Within DFT (r2SCAN), Fr2SrNb2O7 (space group C2/m) is found to have a mean atomic volume of 17.1 Å³ per atom.
Within hybrid DFT (HSE06), Ga₈SbAs₇ (space group F-43m, #216) is found to have a mean atomic volume of 23.7 Å³ per atom.